At the r²SCAN level, Na1 Se2 Sm1 (No. 166) shows an energy of formation of -1.8 eV/atom. In the lab, TiTe2 (P-3m1) shows a formation enthalpy of -50.9 kcal/mol. According to HSEsol, CdI2-type TiTe2 has an energy of formation of -0.8 eV/atom. At the r²SCAN level, LaNd3O6 (R-3) shows an energy of formation of -3.6 eV/atom. According to r²SCAN, Cu2 Sr2 Zn3 (No. 12) has an energy of formation of -0.2 eV/atom.